Q: What does r2SCAN+rVV10 give for BiTeBr (space group P3m1)?
A: The energy separation between the two highest valence bands is 0.56 eV.

Q: What does r2SCAN give for RhPtBi2 (space group #164)?
A: The maximum ρλ over the transport axes is 12.3 ×10⁻¹⁶ Ω m².

Q: What does r2SCAN+U+rVV10 give for Rb2PbMnCl6 (space group #225)?
A: The first-neighbor distance r(Mn–Cl) is 2.50 Å, the first-neighbor distance r(Pb–Cl) is 2.81 Å and the first-neighbor distance r(Rb–Cl) is 3.76 Å.

Task: estimate the rev-vdW-DF2 result for GaP5 (space group #9) (at 6 GPa).
Answer: volume 16 A^3/atom

Task: estimate the r2SCAN+rVV10+SOC result for In substituting for Pd in CaPdRuGe2 (space group I-4m2) (1 in 5).
Answer: substitution energy 2.3 eV

Task: estimate the r2SCAN+rVV10 result for C11H17ClPd (space group #2).
Answer: hole effective mass at 15° from the c* axis 34 mₑ

Q: What does SG4 give for LaCd (space group #63)?
A: The bulk modulus B0 is 39 GPa.

Task: estimate the r2SCAN result for Sm2MgSnO6 (space group #14).
Answer: ρ_calc 7.25 g/cm³ and decomposition energy (negative if stable) 7 meV per atom

Q: What does r2SCAN give for Ca5Mg3 (space group Cmmm) (remark: metallic, and in good metals electrons carry most of the heat)?
A: The bulk/shear modulus ratio is 1.92, the longitudinal sound velocity is 4.83 km s⁻¹, the transverse wave speed cT is 2.68 km s⁻¹, the average speed of sound is 2.98 km s⁻¹, the TD is 274 K and the κ_min is 0.54 W/m-K.

Task: estimate the LDA result for Au2Al3 (space group P-3m1).
Answer: softest optical mode frequency at q = 0 (negative if unstable) 45.56 cm^-1

In the lab, Si (Fd-3m) shows a cohesive energy of 450 kJ/mol (heat of vaporisation) and a density of 2.34 g/cm³ (approximate).
Task: estimate the r2SCAN result for Si (space group P2221).
Answer: energy above hull (E_hull) 60 meV per atom, E_coh per atom 4.61 eV atom⁻¹ and ρ_calc 2.25 g/cm³

Task: estimate the r2SCAN result for FeAsP (space group #31).
Answer: Fe root mean square displacement (1D RMSD) at 298 K 0.050 Å, As root mean square displacement (1D RMSD) at 298 K 0.056 Å and P root mean square displacement (1D RMSD) at 298 K 0.058 Å

Q: What does HSE06+D3 give for GeI3 (space group R-3)?
A: The volume is 47 A^3/atom.

Q: What does r2SCAN give for SrGaAlS4 (101) (space group #125) (9.2 Å film)?
A: The surface EA is 3.2 eV.

Task: estimate the HSE06 + spin-orbit coupling result for conduction-band electrons in BaAg2TiS4 (space group #23).
Answer: thermopower S with 1e+18 carriers/cm³ at 300 K -539 uV/K, thermopower S with 1e+19 carriers/cm³ at 300 K -343 uV/K, thermopower S with 1e+20 carriers/cm³ at 300 K -165 uV/K and thermopower S with 1e+21 carriers/cm³ at 300 K -61 uV/K

Q: What does LDA give for ZnAg3Zr4Bi4 (space group #107)?
A: The DOS within ~0.4 eV of EF is 0.787 states/eV per atom.

Task: estimate the r2SCAN result for Ba6Ge2O (space group P21/c).
Answer: first-neighbor distance r(Ba–O) 2.73 Å and first-neighbor distance r(Ba–Ge) 3.29 Å

Q: What does r2SCAN give for Fe4Ni5Zn (space group #47)?
A: The density of electronic states at εF is 0.51 per eV per atom.

Task: estimate the r2SCAN with HSE06 band edges result for an O vacancy defect in Na2UO2(P2O7) (space group #33) (site 4a at 0.22 0.53 0.25, in the growth that favours it most) (remark: further charges may be stable).
Answer: formation energy at the VBM for charge state +2 -2.39 eV, formation energy at the VBM for charge state +1 -1.29 eV and formation energy at the VBM for charge state 0 1.65 eV

Task: estimate the r2SCAN result for 1T-Sc2CCl2.
Answer: volume 19 A^3/atom

Q: What does HSE06 + spin-orbit coupling give for conduction-band electrons in monoclinic cadmium dihydroxide?
A: The thermopower S with 1e+18 carriers/cm³ at 300 K is -357 uV/K, the thermopower S with 1e+19 carriers/cm³ at 300 K is -171 uV/K and the thermopower S with 1e+20 carriers/cm³ at 300 K is -48 uV/K.

Q: What does r2SCAN give for LaIrSi3 (space group I4mm)?
A: The shear elastic modulus is 72.3 GPa, the Young's modulus E is 183 GPa, the Poisson's ratio (μ) is 0.26, the ρ_calc is 7.60 g/cm³, the bulk modulus of elasticity is 129 GPa and the universal anisotropy factor AU is 0.02.

Q: What does AM05 give for chalcopyrite copper aluminium disulphide?
A: The isotropic shear modulus is 36.8 GPa, the orientation-averaged Young's modulus is 97.0 GPa, the ν_iso is 0.316, the elastic stiffness c11 is 117 GPa, the elastic stiffness c12 is 70.3 GPa and the elastic stiffness c13 is 73.6 GPa.

Task: estimate the r2SCAN result for La8Ga2Al (space group #71).
Answer: Vzz(Ga) 3.47 ×10²¹ V/m², quadrupole asymmetry parameter for gallium 0.08, magnitude of CQ(Ga) 14.3 MHz, highest Ga NQR frequency 7.18 MHz, Vzz(Al) -1.51 ×10²¹ V/m² and quadrupole asymmetry parameter for aluminum 0.26